DFT results

compound	symmetry	theory	result
TaNbS5	I4mm	DFT-LDA	cell volume V (14 atoms) 460.1 Å³
LiCuAl2SeTe3	P1	CAM-B3LYP	unit cell volume (Z = 1) 217.7 Å³